intermetallic Co2Rh4Ir3 (C2/m, monoclinic) by r2SCAN -> energy above the convex hull 50 meV per atom, cohesive energy E_c 5.82 eV/atom, electronic density of states at the Fermi level N(E_F) 0.98 per eV per atom, unenhanced Sommerfeld coefficient γ 20.79 mJ/(mol K²), theoretical density 15.25 g/cm³, E_form (SOC) 0.014 eV/atom
Zr2GeN (P63/mmc, hexagonal) by r2SCAN -> energy above the convex hull 138 meV per atom, cohesive energy E_c 6.29 eV/atom, electronic density of states at the Fermi level N(E_F) 0.39 per eV per atom, unenhanced Sommerfeld coefficient γ 3.68 mJ/(mol K²), theoretical density 7.04 g/cm³
BaSrFe2O6 (barium strontium iron oxide) (P4/mmm, tetragonal) by r2SCAN+U -> energy above the convex hull 26 meV per atom, electronic density of states at the Fermi level N(E_F) 0.14 per eV per atom, unenhanced Sommerfeld coefficient γ 3.2 mJ/(mol K²), theoretical density 6.03 g/cm³
Co6(P3O10)(P2O7)2 (P21/m, monoclinic) by r2SCAN+U -> energy above the convex hull 11 meV per atom, electronic density of states at the Fermi level N(E_F) 0.16 per eV per atom, unenhanced Sommerfeld coefficient γ 14.1 mJ/(mol K²), theoretical density 3.74 g/cm³
La2Ni2Ga3Sn (Cmmm) by r2SCAN -> energy above the convex hull 37 meV per atom, cohesive energy E_c 4.27 eV/atom, electronic density of states at the Fermi level N(E_F) 0.58 per eV per atom, unenhanced Sommerfeld coefficient γ 11.04 mJ/(mol K²), theoretical density 7.26 g/cm³, E_form (SOC) -0.654 eV/atom
ScPdGa4 (Cmcm) by r2SCAN -> energy above the convex hull 40 meV per atom, cohesive energy E_c 3.77 eV/atom, electronic density of states at the Fermi level N(E_F) 0.25 per eV per atom, unenhanced Sommerfeld coefficient γ 3.60 mJ/(mol K²), theoretical density 6.99 g/cm³
SrLa3Ir8 (R3m) by r2SCAN -> energy above the convex hull 7 meV per atom, cohesive energy E_c 6.55 eV/atom, electronic density of states at the Fermi level N(E_F) 0.82 per eV per atom, unenhanced Sommerfeld coefficient γ 23.3 mJ/(mol K²), theoretical density 14.84 g/cm³, E_form (SOC) -0.671 eV/atom
Na3ReBr2Cl6 (C2/m, monoclinic) by r2SCAN+rVV10 -> energy above the convex hull 88 meV per atom, cohesive energy E_c 3.19 eV/atom, electronic density of states at the Fermi level N(E_F) 0.27 per eV per atom, unenhanced Sommerfeld coefficient γ 7.6 mJ/(mol K²), theoretical density 3.35 g/cm³, E_form (SOC) -1.332 eV/atom